{"compound": "Hf2 Pd5 Rh1", "space_group": "Pbam, no. 55", "method": "r2SCAN", "unit cell volume (16 atoms) [Å³]": 250.2}
{"compound": "Hf1 Se8 Sn3", "space_group": "Pmmm, no. 47", "method": "PBEsol", "unit cell volume [Å³]": 302.7, "number of atoms in the cell": 12}
{"compound": "Pd1 S4 Zr1", "space_group": "P2/m, no. 10", "method": "rVV10", "unit cell volume [Å³]": 125.6, "number of atoms in the cell": 6}
{"compound": "Fe1 Ni6 Pt1", "space_group": "P4/mmm, no. 123", "method": "r2SCAN", "unit cell volume [Å³]": 91.04, "number of atoms in the cell": 8}
{"compound": "C2 Cs2 F3 K1 O6 Pb2 Po1 Sr1", "space_group": "P3m1, no. 156", "method": "r2SCAN", "unit cell volume [Å³]": 377.3, "number of atoms in the cell": 18, "volume per atom [Å³]": 20.96}
{"compound": "Nb1 Pd1", "space_group": "P4/mmm, no. 123", "method": "r2SCAN+D3(BJ)-ATM+SOC", "unit cell volume (2 atoms) [Å³]": 31.92, "volume per atom [Å³]": 15.96}
{"compound": "Ni9ZnAs2", "space_group": "I4/mmm", "method": "r2SCAN", "unit cell volume [Å³]": 267.6, "number of atoms in the cell": 24, "volume per atom [Å³]": 11.15}
{"compound": "Y2Ti2O5S2", "space_group": "I4/mmm", "method": "r2SCAN+rVV10", "unit cell volume [Å³]": 324.1, "number of formula units Z": 2}
{"compound": "C1 O2", "space_group": "P6422, no. 181", "method": "LDA", "unit cell volume [Å³]": 71.25, "number of atoms in the cell": 9}
{"compound": "Hf1 N8 Ti7", "space_group": "Fm-3m, no. 225", "method": "revTPSS", "unit cell volume [Å³]": 625.3, "number of formula units Z": 4}
{"compound": "As1 Ga6 P2 Sb3", "space_group": "Pm, no. 6", "method": "PW91", "unit cell volume (Z = 1) [Å³]": 309.9}
{"compound": "LaPd5In2", "space_group": "Immm", "method": "r2SCAN", "unit cell volume (Z = 2) [Å³]": 314.6}
{"compound": "Ba4 O16 Sr2 Ti2 V3", "space_group": "I4/mmm, no. 139", "method": "r2SCAN", "unit cell volume [Å³]": 685.3, "number of formula units Z": 2}
{"compound": "Br2 Ca10 Cl2 Cs5 F21", "space_group": "Cmcm, no. 63", "method": "r2SCAN", "unit cell volume [Å³]": 2960, "number of atoms in the cell": 160, "volume per atom [Å³]": 18.50}
{"compound": "Hf1 Mo1 Pd1 Ti1", "space_group": "P4mm, no. 99", "method": "PBEsol", "unit cell volume [Å³]": 65.69, "number of formula units Z": 1}
{"compound": "quartz (SiO2)", "space_group": "P3121, no. 152", "method": "Tersoff (force field)", "unit cell volume [Å³]": 123.6, "number of formula units Z": 3, "volume per atom [Å³]": 13.74}
{"compound": "Br2 Cu2 I2 Zn1", "space_group": "P1, no. 1", "method": "GFN1-xTB (tight binding)", "unit cell volume (Z = 1) [Å³]": 210.5, "volume per atom [Å³]": 30.08}
{"compound": "S6 Tb3 Zr1", "space_group": "Pnnm, no. 58", "method": "r2SCAN+rVV10", "unit cell volume (Z = 4) [Å³]": 834.8, "volume per atom [Å³]": 20.87}
{"compound": "Ag2 Hg2 Sn1 Zr15", "space_group": "P42/m, no. 84", "method": "r2SCAN+rVV10", "unit cell volume (40 atoms) [Å³]": 856.4}
{"compound": "Mn1 Ni3", "space_group": "Pm-3m, no. 221", "method": "LDA", "unit cell volume [Å³]": 41.29, "number of atoms in the cell": 4, "volume per atom [Å³]": 10.32}
{"compound": "awaruite (Ni3Fe)", "method": "HSE06", "unit cell volume [Å³]": 45.09, "number of formula units Z": 1}
{"compound": "Al1 Ga1 S3", "space_group": "Cc, no. 9", "method": "r2SCAN", "unit cell volume (20 atoms) [Å³]": 438.4}
{"compound": "Ag2 Li1 Mg3", "space_group": "P4/mmm, no. 123", "method": "PBEsol", "unit cell volume [Å³]": 108.9, "number of formula units Z": 1, "volume per atom [Å³]": 18.15}
{"compound": "C2 Hf1 Nb3 Re4", "space_group": "P4mm, no. 99", "method": "r2SCAN", "unit cell volume (10 atoms) [Å³]": 143.1}
{"compound": "Ca1 O5 Ti2", "space_group": "P-1, no. 2", "method": "rigid-ion Morse (force field)", "unit cell volume (Z = 2) [Å³]": 200.0}
{"compound": "Au2 I8 K1 U1", "space_group": "P-1, no. 2", "method": "r2SCAN+rVV10", "unit cell volume (12 atoms) [Å³]": 486.4}
{"compound": "Bi6SeO12", "space_group": "R-3", "method": "r2SCAN", "unit cell volume (hexagonal axes) [Å³]": 862.4, "number of atoms in the cell": 57}
{"compound": "Co4 Mn3", "space_group": "R-3, no. 148", "method": "r2SCAN", "unit cell volume (hexagonal axes, 42 atoms) [Å³]": 484.3}
{"compound": "Cu4 Hf3 Sn4", "space_group": "I-42m, no. 121", "method": "r2SCAN", "unit cell volume [Å³]": 456.7, "number of formula units Z": 2}
{"compound": "VWZr2C4", "space_group": "R-3m", "method": "PBEsol", "unit cell volume (hexagonal axes, 24 atoms) [Å³]": 263.6, "volume per atom [Å³]": 10.98}
{"compound": "rutile WO2", "space_group": "P42/mnm", "method": "TM", "unit cell volume [Å³]": 67.11, "number of atoms in the cell": 6}
{"compound": "Rb2HgSnSe4", "space_group": "I-42m", "method": "r2SCAN", "unit cell volume [Å³]": 499.2, "number of atoms in the cell": 16}